First-principles data

We ran r2SCAN+rVV10 on SiF₄ in I4̄3m and found that its magnetic moment is 0.00 Bohr magnetons per atom.
When NaFeO₃ in R3̄ is calculated with LDA+U, the magnetic moment is 0.00 Bohr magnetons per atom.
When Zr₂Cr₄Si₃C₃ in C2/c is calculated with DFT (r2SCAN), the magnetic moment is 0.00 Bohr magnetons per atom.
We ran hybrid DFT (HSE06) on AuInSe₂ in I4̄2m and found that its magnetic moment is 0.00 Bohr magnetons per atom.
We ran DFT (r2SCAN) on FePtNi₄ in Cmmm and found that its magnetic moment is 1.09 Bohr magnetons per atom.
When CTGS (Ca₃Ga₃TaSi₂O₁₄) is calculated with r2SCANh, the magnetic moment is 0.00 Bohr magnetons per atom.
We ran DFT (r2SCAN) on Rb₃SrIO₆ in C2/c and found that its magnetic moment is 0.00 Bohr magnetons per atom.
When EuMnOsP₂ in I4̄m2 is calculated with DFT (r2SCAN), the magnetic moment is 0.00 Bohr magnetons per atom.
When ZnCuHf2O6 in R3 is calculated with DFT (LDA), the magnetic moment is 0.10 Bohr magnetons per atom.
When PdTiRuO6 in Cmmm is calculated with DFT (r2SCAN), the magnetic moment is 0.00 Bohr magnetons per atom.
We ran DFT-PBEsol on CdTe₂ in Pnnm and found that its magnetic moment is 0.00 Bohr magnetons per atom.
We ran DFT (r2SCAN) on LaNi₅H₇ in Cmc2₁ (remark: the magnetic order is undecided) and found that its magnetic moment is 0.06 Bohr magnetons per atom.
When Ac₃Pt₇Cu₂ in R3̄m is calculated with DFT (r2SCAN), the magnetic moment is 0.00 Bohr magnetons per atom.
We ran optB86b-vdW on InTe in P6₃/mmc and found that its magnetic moment is 0.00 Bohr magnetons per atom.
When ZrTa₂VS₈ in P2/m is calculated with vdW-DF2, the magnetic moment is 0.15 Bohr magnetons per atom.
When Sr₃Mo₂O₇ in Immm is calculated with r2SCAN+U, the magnetic moment is 0.00 Bohr magnetons per atom.